Calculated properties

## tetragonal ordered PbHf0.5Ti0.5O3 (space group I4mm)
DFT (r2SCAN) results
volume of the unit cell: 267.6 Å³
number of atoms in the cell: 20
volume per atom: 13.38 Å³

## K2PtSeS (space group C2/c)
DFT (LDA) results
conventional cell volume: 475.3 Å³
number of atoms in the cell: 20

## hexagonal NOY2 (space group P-6m2)
DFT (r2SCAN) results
unit-cell volume: 66.92 Å³
number of formula units Z: 1

## cubic CdCsPtRb (space group F-43m)
DFT (r2SCAN) results
cell volume V (16 atoms): 574.9 Å³
volume per atom: 35.93 Å³

## rhombohedral LiNOPb (space group R3m)
PET-OMat-S (machine-learned potential) results
cell volume (hexagonal axes): 181.2 Å³
number of atoms in the cell: 12
volume per atom: 15.10 Å³

## Al2AsBi (space group P3m1)
DFT (r2SCAN) results
volume of the conventional unit cell: 218.3 Å³
number of formula units Z: 2

## monoclinic CGeSn2 (space group Pm)
DFT-PBEsol results
cell volume V (16 atoms): 330.3 Å³

## trigonal C5MoSi3Ta (space group P3m1)
PET-OMat-S (machine-learned potential) results
volume of the unit cell (10 atoms): 117.1 Å³
volume per atom: 11.71 Å³

## hexagonal Bi3CuMn5 (space group P6_3/mcm)
DFT-PBE results
volume of the unit cell (Z = 2): 332.6 Å³

## triclinic ordered HgIn0.5Al0.5I2 (space group P1)
DFT-PBEsol results
conventional cell volume: 292.6 Å³
number of atoms in the cell: 8

## RbBr2Cl (space group Pmc21)
r²SCAN+rVV10 results
unit-cell volume (Z = 2): 272.0 Å³

## orthorhombic Si4TaTi2Zr (space group Pmmm)
DFT-PBEsol results
unit cell volume: 122.6 Å³
number of atoms in the cell: 8

## monoclinic Ga2S3
hybrid DFT (HSE06) results
volume of the unit cell: 446.4 Å³
number of formula units Z: 4
volume per atom: 22.32 Å³

## rock-salt LaTe (space group Fm-3m)
r²SCAN+rVV10, at 300 K with vibrations results
volume of the unit cell: 272.6 Å³
number of atoms in the cell: 8

## tetragonal I3PbRb (space group I4/mcm)
hybrid DFT (HSE06) results
cell volume: 967.0 Å³
number of formula units Z: 4

## BaCaSc4O8 (space group F-43m)
DFT-PBEsol results
unit cell volume (56 atoms): 785.1 Å³